With DFT (PBEsol), we obtain for rhombohedral CaZn<sub>2</sub>Ga (R-3m) a unit-cell volume (hexagonal axes) of 241.5 Å³ and a number of atoms in the cell of 12.
Calculations on AgZn4 (I4/m) with r²SCAN+D3(BJ)-ATM yield a unit-cell volume of 144.7 Å³, a number of formula units Z of 2 and a volume per atom of 14.47 Å³.